{"compound": "terbium indium oxide TbInO3", "space_group": "P6_3cm, hexagonal", "method": "r2SCAN meta-GGA", "volume of the unit cell (Z = 6) [Å³]": 423.6}
{"compound": "Sm4N2S3", "space_group": "C2/m, monoclinic", "method": "r2SCAN meta-GGA", "volume of the unit cell (Z = 2) [Å³]": 410.8}
{"compound": "silver molybdenum oxide Ag6Mo10O33", "space_group": "P-1, triclinic", "method": "r2SCAN meta-GGA", "volume of the unit cell (49 atoms) [Å³]": 652.2, "volume per atom [Å³]": 13.31}
{"compound": "magnesium zinc selenide Mg3ZnSe4", "space_group": "R-3m, rhombohedral", "method": "BLYP", "volume of the unit cell (hexagonal axes, 24 atoms) [Å³]": 516.0}
{"compound": "calcium cadmium fluoride CaCdF4", "space_group": "P4/nmm, tetragonal", "method": "PBE+D3(BJ)", "volume of the unit cell [Å³]": 175.6, "number of atoms in the cell": 12}
{"compound": "CuGa3As2Te2", "space_group": "P-4m2", "method": "HSEsol", "volume of the unit cell (8 atoms) [Å³]": 195.0}
{"compound": "K2Cd(CN)4", "space_group": "Fd-3m", "method": "revPBE+D3", "volume of the unit cell [Å³]": 2220, "number of formula units Z": 8}
{"compound": "stannite SnCdCu2Se4", "space_group": "I-42m, tetragonal", "method": "SCAN", "volume of the unit cell [Å³]": 389.9, "number of atoms in the cell": 16, "volume per atom [Å³]": 24.37}
{"compound": "MgCaGeO4 olivine", "method": "r2SCAN meta-GGA", "volume of the unit cell [Å³]": 358.1, "number of formula units Z": 4, "volume per atom [Å³]": 12.79}
{"compound": "cerium zirconium antimonide CeZrSb", "space_group": "I4/mmm, tetragonal", "method": "r2SCAN meta-GGA", "volume of the unit cell (Z = 4) [Å³]": 331.0}
{"compound": "intermetallic Sc4IrCu3", "space_group": "P4/mmm, tetragonal", "method": "HSE06 hybrid DFT", "volume of the unit cell (8 atoms) [Å³]": 137.2}
{"compound": "titanium copper silicide TiCu2Si", "space_group": "F-43m, cubic", "method": "SevenNet-0 (machine-learned potential)", "volume of the unit cell [Å³]": 213.9, "number of formula units Z": 4}
{"compound": "SiSn", "space_group": "P63mc", "method": "r2SCAN meta-GGA", "volume of the unit cell [Å³]": 108.7, "number of atoms in the cell": 4}
{"compound": "PbF2", "space_group": "Fm-3m", "method": "r²SCAN+rVV10", "volume of the unit cell (Z = 4) [Å³]": 204.7}
{"compound": "AmNaGeO4", "space_group": "Pnma, orthorhombic", "method": "r2SCAN meta-GGA", "volume of the unit cell (Z = 4) [Å³]": 411.3, "volume per atom [Å³]": 14.69}
{"compound": "lanthanum yttrium bismuth antimonide La2Y2BiSb", "space_group": "Imma, orthorhombic", "method": "r2SCAN meta-GGA", "volume of the unit cell [Å³]": 770.3, "number of atoms in the cell": 24}
{"compound": "CdLiCsTeSe", "space_group": "C222_1, orthorhombic", "method": "AM05", "volume of the unit cell [Å³]": 628.5, "number of atoms in the cell": 20}
{"compound": "BeCa3N2O", "space_group": "P4/mmm, tetragonal", "method": "HSE06 hybrid DFT", "volume of the unit cell [Å³]": 99.58, "number of formula units Z": 1}
{"compound": "C40 VSi2", "space_group": "P6222", "method": "HISS", "volume of the unit cell (Z = 3) [Å³]": 109.2, "volume per atom [Å³]": 12.13}
{"compound": "Ge2SSe3", "space_group": "P3m1, trigonal", "method": "PBE+D3(BJ)", "volume of the unit cell [Å³]": 129.4, "number of formula units Z": 1}
{"compound": "silver lead gallium sulfide AgPb2GaS4", "space_group": "Pmn2_1, orthorhombic", "method": "r2SCAN meta-GGA", "volume of the unit cell (16 atoms) [Å³]": 438.6, "volume per atom [Å³]": 27.41}
{"compound": "intermetallic PtAg2", "space_group": "Fm-3m, cubic", "method": "EAM (force field)", "volume of the unit cell [Å³]": 222.0, "number of formula units Z": 4}
{"compound": "dysprosium cobalt silicide Dy3Co2Si3", "space_group": "Cmcm, orthorhombic", "method": "DFT (PBE)", "volume of the unit cell [Å³]": 580.2, "number of formula units Z": 4}
{"compound": "lead mercury zinc oxide PbHg8Zn7O16", "space_group": "C2/m, monoclinic", "method": "r²SCANh", "volume of the unit cell [Å³]": 901.1, "number of formula units Z": 2, "volume per atom [Å³]": 14.08}